Simulation summary

compound, space group, theory, result
Na2Hf2O5, C2/m, r²SCAN, cell volume V 295.3 Å³; number of formula units Z 2; volume per atom 16.40 Å³
monoclinic C₁₄H₈Cl₄K₂O₅, C2/c, r2SCAN+rVV10, cell volume V 1667 Å³; number of atoms in the cell 132; volume per atom 12.63 Å³
Cd4GeS5, I4/mmm, MS1, cell volume V 410.4 Å³; number of atoms in the cell 20
chalcopyrite CdGeP₂, I4̄2d, r2SCAN0, cell volume V 354.4 Å³; number of atoms in the cell 16